Calculated properties

| formula | theory | remark | barrier height ΦBn [eV] | barrier height ΦBp [eV] |
|---|---|---|---|---|
| CdTe(001) with a HfSi overlayer | r2SCAN with HSE06 band edges | this method failed a lab check: a barrier's change between two contacts on one III–V crystal; this method failed a lab check: a barrier's change between two nitrides or other such compounds on Si or Ge | 0.67 | 0.57 |